Simulation summary

According to SOGGA11, BaTi2P2 in I4/mmm has a cell volume per atom of 23.2 Å3/atom.

According to r2SCAN+rVV10 shifted to the HSE06 gap, NaAgC5O5·2H2O in Pbcm has a n_a(589 nm) of 2.44, a n (E ∥ b, λ = 589 nm) of 1.64 and a refractive index n_c at 589 nm of 2.45.

According to r²SCAN, Ca3MgO4 in Pmmm (remark: has imaginary modes; without LO-TO splitting) has a maximum zone-center phonon frequency (no LO-TO splitting) of 539 cm⁻¹.

According to r²SCAN, pyrochlore Ir2La2O7 has a nearest-neighbour Ir–O distance of 2.03 angstrom and a nearest-neighbour La–O distance of 2.27 angstrom.

According to optB88-vdW, Au at the Hf position (15-fold site) in Ge3Hf5 in P6_3/mcm (1 out of 20) (remark: doubtful: it includes the strain energy of another functional's geometry) has a ΔE_sub of 1.15 eV.

According to HSE06, Si at the Hf position next to Si at the Hf position in m-HfO2 has a total magnetic moment in charge state +1 of 1 μ_B, a total magnetic moment in charge state 0 of 0 μ_B and a total magnetic moment in charge state -2 of 0 μ_B.

According to HSE06, Ti at the Si position next to Si on the C site in 4H-CSi in P6_3mc has a pairing energy (positive = bound) for Fermi level at the valence band maximum of 1.31 eV, a pairing energy (positive = bound) for Fermi level in the middle of the gap of 0.38 eV, a pairing energy (positive = bound) for Fermi level at the conduction band minimum of 0.47 eV and a pairing energy (positive = bound) for neutral pair from neutral constituents of 0.38 eV.

According to r2SCAN+rVV10, C4H5CdClN2O3 in P21/c has a formation energy per atom of -0.62 eV atom⁻¹.

At the r²SCAN level, the (100) surface of Y2RhB10 in Pbam (ending in B over Rh) shows an electron work function of 4.76 eV.

At the PBEsol level, B2CoIr2Sc in Cccm ((010)-plane biaxial strain: -2%) shows a computed energy gap of 0.00 eV.

According to r2SCAN with HSE06 band edges, CdZnTe2(001) covered by ScNi2 (remark: this method failed its lab check) has a φ_Bn of 0.68 eV and a φ_Bp of 0.80 eV.

According to MACE-MPA-0 (machine-learned potential), NiO3Si in R-3 (ε_[0001] = -2.25%, uniaxial) has a cell volume per atom of 9.0 Å3/atom.

At the r²SCAN level, Cs2F6Mn2TeZn in C222_1 shows a calculated density of 5.13 g/cc, a decomposition energy ΔE_d (compound minus competing phases) of 116 meV per atom and a cohesive energy E_c of 3.87 eV atom⁻¹.

At the DD-RSH-CAM level, the H interstitial in MgP2Si in Pna2_1 shows a transition level (+1/-1) above E_v of 1.73 eV and a transition level (+1/-1) below E_c of 0.99 eV.

At the r2SCAN+rVV10 shifted to the HSE06 gap level, AsCl3Sr2Yb in P4/mmm shows a refractive index perpendicular to the c axis at 589 nm of 2.49 and a refractive index n_c at 589 nm of 3.19.

At the LDA level, GaCl3 in R-3 (at 3 GPa) shows a min. optical phonon freq. at Γ (imag. as negative) of 98.36 cm⁻¹.